First-principles data

CoPdB (space group Ima2) was studied in BLYP, where its cell volume V (12 atoms) equals 134.7 Å³.